{"compound": "MoIr₃", "space_group": "No. 194", "system": "under biaxial strain of +0.75% in the (0001) plane", "method": "DFT (PBEsol)", "lowest optical phonon at the zone centre (negative if imaginary) [cm⁻¹]": 101.1}
{"compound": "C₁₀H₄Cl₄N₂O₂", "space_group": "No. 15", "method": "r2SCAN+rVV10", "field gradient Vzz (O) [×10²¹ V/m²]": 14.1, "field gradient's asymmetry (O)": 0.26, "quadrupole coupling size (O) [MHz]": 8.75, "highest NQR line (O) [MHz]": 2.59, "field gradient Vzz (N) [×10²¹ V/m²]": -7.96, "field gradient's asymmetry (N)": 0.06}